Task: estimate the r²SCAN shifted to the HSE06 gap result for KLiZrS3 in P21/m.
Answer: theoretical energy difference ΔE (absorption onset minus band gap) 0.19 eV, direct-transition absorption onset at α = 10 × 10⁴ cm⁻¹ 2.85 eV, 589 nm absorption coefficient due to k-conserving transitions 0.00 per μm and ideal solar cell efficiency for a 0.5 μm thick absorber with direct absorption only 10.5 %

Q: What does PBEsol give for BiKO6Zr2 in R3, rhombohedral?
A: The lowest photon energy hν with α ≥ 10 μm⁻¹ is 3.801 eV, the optical reflectance for 589 nm light is 17.47 %, the n at 589 nm is 2.437, the optical constant k at λ = 589 nm is 0.000, the n at 193 nm is 1.868 and the optical constant k at λ = 193 nm is 1.923.